Calculated properties

We ran DFT (r2SCAN) on Pd3Bi2Sb2 [C2/m] and found that its states at the Fermi level per eV per atom of its element (Pd 4d) is 0.24, its states at the Fermi level per eV per atom of its element (Bi 6s) is 0.053, its states at the Fermi level per eV per atom of its element (Bi 6p) is 0.46, its states at the Fermi level per eV per atom of its element (Sb 5s) is 0.074 and its states at the Fermi level per eV per atom of its element (Sb 5p) is 0.47. We ran DFT (r2SCAN) on CrMn [Pm-3m, No. 221] and found that its states at the Fermi level per eV per atom of its element (Cr 3d) is 0.81 and its states at the Fermi level per eV per atom of its element (Mn 3d) is 0.26. When YRh2B2 [I4/mmm, No. 139] is calculated with DFT (r2SCAN), the states at the Fermi level per eV per atom of its element (Y 4d) is 0.35, the states at the Fermi level per eV per atom of its element (Rh 4d) is 0.19 and the states at the Fermi level per eV per atom of its element (B 2p) is 0.19. We ran DFT (r2SCAN) on SrAg3In2 [P63/mmc, No. 194] and found that its states at the Fermi level per eV per atom of its element (Sr 4d) is 0.53, its states at the Fermi level per eV per atom of its element (Ag 4d) is 0.047, its states at the Fermi level per eV per atom of its element (In 5s) is 0.048 and its states at the Fermi level per eV per atom of its element (In 5p) is 0.62.